First-principles data

- InCu2S3 (space group Cc, No. 9), temperature: 300: r2SCAN Γ_4ph/Γ_total of heat-carrying phonons at 300 K (r2SCAN, BTE) 17.9 %, mean free path above which phonons carry half of the heat at 300 K (Boltzmann transport, r²SCAN) 207.7 nm
- ScGdO3 (space group P6_3cm, No. 185), temperature: 300, grain: 20: r2SCAN Γ_4ph/Γ_total of heat-carrying phonons at 300 K (r2SCAN, BTE) 3.4 %, mean free path above which phonons carry half of the heat at 300 K (Boltzmann transport, r²SCAN) 86.8 nm